Within DFT (r2SCAN), amorphous Zr66Pd21N13 (remark: a learned potential made the glass; this method failed its lab check) is found to have a total thermal conductivity at 100 K of 1.69 W/m·K, a total thermal conductivity at 150 K of 2.38 W/m·K, a total thermal conductivity at 200 K of 3.04 W/m·K, a total thermal conductivity at 250 K of 3.69 W/m·K, a total thermal conductivity at 400 K of 5.62 W/m·K and a total thermal conductivity at 500 K of 6.91 W/m·K.
glassy W₆₂Zr₂₁N₁₇ was studied in DFT (r2SCAN) (remark: a learned potential made the glass; some cells are partly ordered; this method failed its lab check), where its total thermal conductivity at 600 K equals 8.84 W/m·K.